DFT results

Within HSE06 hybrid DFT, dolomite-type barium titanium borate (space group #148) is found to have a cell volume V (hexagonal axes, 30 atoms) of 362.4 Å³. Within PET-OMAD-S (machine-learned potential), AlLa₄O₁₂Y₃ (space group #2) is found to have a cell volume V (20 atoms) of 284.9 Å³ and a volume per atom of 14.24 Å³. Bi₂Ga₄O₉ (space group #55) was studied in r2SCANh, where its cell volume V equals 387.9 Å³, its number of atoms in the cell equals 30 and its volume per atom equals 12.93 Å³. BGePSi (space group #9) was studied in HSE12, where its cell volume V equals 252.3 Å³ and its number of formula units Z equals 4. Within r2SCAN+D3(BJ)-ATM, MgZnS2 (space group Pmc21) is found to have a cell volume V of 167.0 Å³ and a number of atoms in the cell of 8. delta-gallium(II) selenide was studied in rev-vdW-DF2, where its cell volume V (16 atoms) equals 397.3 Å³ and its volume per atom equals 24.83 Å³. ordered Cd₀.₅Mg₀.₅S₀.₅Te₀.₅ (space group #25) was studied in HSE06 hybrid DFT, where its cell volume V (4 atoms) equals 115.5 Å³ and its volume per atom equals 28.89 Å³. Ba2SrPbTe4 (space group P2/m) was studied in DFT (PBEsol), where its cell volume V equals 305.9 Å³, its number of formula units Z equals 1 and its volume per atom equals 38.23 Å³. Within OFR2, Al₈AuPt₃ (space group #221) is found to have a cell volume V (Z = 1) of 206.9 Å³. diiron arsenide (space group #129) was studied in DFT (PBEsol), where its cell volume V equals 73.52 Å³ and its number of formula units Z equals 2. Mo₄Ta₅W (space group #123) was studied in EAM (force field), where its cell volume V equals 167.3 Å³, its number of formula units Z equals 1 and its volume per atom equals 16.73 Å³. Within PET-MAD-S 1.6 (machine-learned potential), N₃NbTa₂ (space group #174) is found to have a cell volume V of 68.98 Å³, a number of atoms in the cell of 6 and a volume per atom of 11.50 Å³.